Simulation summary

As1 Ga1 In2 P2 (I-4m2) / DFT (LDA) / unit cell volume (12 atoms) 287.0 Å³
F3 Ga1 Mg1 (R3m) / r2SCAN+rVV10 / unit cell volume (hexagonal axes, Z = 3) 190.5 Å³
Ta1 W1 (Cmmm) / MACE-MPA-0 (machine-learned potential) / unit cell volume (Z = 2) 67.95 Å³ / volume per atom 16.99 Å³
Si5C (I-4m2) / PET-MAD-S 1.6 (machine-learned potential) / unit cell volume (12 atoms) 196.6 Å³ / volume per atom 16.39 Å³
Ba1 Pb2 Pd3 (Pmmn) / DFT-r2SCAN / unit cell volume (12 atoms) 288.2 Å³
In1 La2 O6 Sc1 (P21/c) / MACE-MPA-0 (machine-learned potential) / unit cell volume 279.2 Å³ / number of formula units Z 2 / volume per atom 13.96 Å³
Be1 Hg2 Mg1 S4 (I-42m) / PET-OMAD-S (machine-learned potential) / unit cell volume 339.3 Å³ / number of formula units Z 2
Cu12 Ni1 Pt1 (P-1) / PET-OMat-S (machine-learned potential) / unit cell volume (14 atoms) 168.4 Å³
Ir1 Pt1 Si2 (Pmn21) / DFT-r2SCAN / unit cell volume 116.8 Å³ / number of formula units Z 2 / volume per atom 14.60 Å³
Au5 Hf1 (Cmmm) / DFT-PBEsol / unit cell volume (12 atoms) 210.7 Å³
Ba2 O6 Ru1 Ti1 (Pmm2) / DFT-PBEsol / unit cell volume (10 atoms) 125.9 Å³
BAl2AsSb2 (Cm) / DFT-PBEsol / unit cell volume (Z = 2) 276.4 Å³
H6 Pt1 Rb2 (Fm-3m) / DFT-r2SCAN / unit cell volume (36 atoms) 615.8 Å³
Hf3 In1 N1 (Cmcm) / DFT-r2SCAN / unit cell volume 353.8 Å³ / number of atoms in the cell 20
P5 Pd3 Ru1 (P1) / r2SCAN+rVV10 / unit cell volume (9 atoms) 150.0 Å³
Ag2 Co1 Cu2 (I4/mmm) / DFT (LDA) / unit cell volume (Z = 2) 128.0 Å³
CdSnBi2 (Fm-3m) / MS-PBEl / unit cell volume 450.1 Å³ / number of formula units Z 4
Al1 Ge1 Mn2 Rh4 (P4/nmm) / DFT-r2SCAN / unit cell volume (Z = 2) 218.1 Å³
O9 Si4 Tl2 (P-3) / DFT-r2SCAN / unit cell volume 251.5 Å³ / number of formula units Z 1
As1 Ni2 O6 Sb1 (P-1) / r2SCAN+U+rVV10 / unit cell volume (20 atoms) 216.6 Å³
Mn1 Na2 O3 (C2/m) / CHGNet 0.3.0 (machine-learned potential) (remark: not the ground state) / unit cell volume (Z = 4) 262.4 Å³ / volume per atom 10.93 Å³
Ag2 I6 Tc1 (P-31m) / r2SCAN+rVV10 / unit cell volume 288.8 Å³ / number of formula units Z 1 / volume per atom 32.09 Å³
Bi1 Cu1 P2 Se6 (R-3) / rev-vdW-DF2 / unit cell volume (hexagonal axes) 1510 Å³ / number of atoms in the cell 60
Nb1 O4 Sc1 (C2) / DFT-r2SCAN / unit cell volume 158.2 Å³ / number of formula units Z 2